compound, symmetry, method, remark, result
LaAgIn5, P4/mmm, HSE06, -, unit cell volume (7 atoms) 182.0 Å³
Ca2Pb, Pnma, r²SCAN+rVV10, -, unit cell volume 384.5 Å³; number of formula units Z 4
GdMoO5, P21/c, r²SCAN, -, unit cell volume (28 atoms) 416.1 Å³; volume per atom 14.86 Å³
BaInAlGe2, P3m1, HSE06, -, unit cell volume 134.0 Å³; number of formula units Z 1
La2Ag3Cu, Cm, HSE06, -, unit cell volume (Z = 2) 285.5 Å³
fcc CrH2, -, r²SCAN, not the ground state; doubtful, unit cell volume 82.66 Å³; number of formula units Z 4; volume per atom 6.888 Å³
NbO2, I41/amd, PBEsol, -, unit cell volume (Z = 4) 139.7 Å³
HgPbSe2, P-4m2, LDA, -, unit cell volume 129.4 Å³; number of atoms in the cell 4; volume per atom 32.36 Å³